| formula | symmetry | method | result |
|---|---|---|---|
| Cs2LiScCl6 | R-3m | r2SCAN+rVV10 | net magnetic moment 0.00 μB per formula unit |
| L12 PdFe3 | - | r²SCAN | magnetic moment 9.21 μB per formula unit |